Simulation summary

NaBiFeTaO6 in R3 was studied in r²SCAN+U, with HSE06's ε∞, where its highest vibration at Γ, with the longitudinal shift equals 838 cm⁻¹.

Within r²SCAN+U, with HSE06's ε∞, NbWO5 in P4/n is found to have a highest vibration at Γ, with the longitudinal shift of 958 cm⁻¹ and a static birefringence of 1.08.